Simulation summary

Formula, Symmetry, Case, Method, Remark, Result, experiment
SrFe2As2, I4/mmm, -, HSE, -, calculated energy gap 0.42 eV, -
Ni4PtSn, No. 191, -, r²SCAN, -, worst-axis ρ0λ 9.61 ×10⁻¹⁶ Ω m²; current spin polarisation P 31 %, -
Co3In2O8, No. 12, -, HSE, -, calculated direct band gap 0.85 eV, -
CrNb2Se4, No. 12, -, r²SCAN, -, "volume dependence of the magnetic moment, ∂ln m/∂ln V 0.64; K 79.6 GPa", -
InSb2O4Br, No. 123, "substitutional Cl on the Br site (Cl_Br), 1/4 substitution", GGA-PBEsol, -, substitutional energy -0.23 eV, -
ZrTi5Zn4, No. 123, -, r²SCAN, -, bulk modulus B 119 GPa, -
GaRhF6, No. 148, -, r²SCAN, -, wavenumber of the lowest-lying optical phonon at the Brillouin zone centre (negative if imaginary) 167.7 1/cm; mean electronic dielectric constant ε∞ 2.932; long-wavelength index of refraction (isotropic average) 1.712; birefringence Δn (ne − no) 0.044, -
La3Ni4Ga2, No. 12, -, r²SCAN, -, pressure coefficient dω/dp of the highest optical phonon 4.2 cm-1/GPa; Grüneisen parameter of the highest-frequency mode 1.43; lowest Grüneisen parameter among modes from 50 cm-1 upward 0.8; K0 85 GPa, -
Ru2Ir, No. 63, -, GGA-PBEsol, -, shear modulus of elasticity 226 GPa; Young's modulus (Y) 561 GPa, -
non-crystalline Ge13Te22Se65 (at.%), -, -, r2SCAN+rVV10, a learned potential made the glass, harmonic lattice specific heat CV at 100 K 0.205 J/g·K; harmonic lattice specific heat CV at 150 K 0.239 J/g·K; harmonic lattice specific heat CV at 200 K 0.255 J/g·K; harmonic lattice specific heat CV at 250 K 0.263 J/g·K; harmonic lattice specific heat CV at 300 K 0.268 J/g·K; harmonic lattice specific heat CV at 400 K 0.273 J/g·K, -
fluorite-type gold dialuminide(311) surface, -, 16.3 Å slab, PBEsol+D3, -, calculated energy gap 0.00 eV, "bulk AuAl2 (Fm-3m): band gap 0 eV (a metal, no gap)"
SrPbCdO2ICl, No. 8, -, MS-B86bl, -, volume per atom 26.2 Å^3/atom, -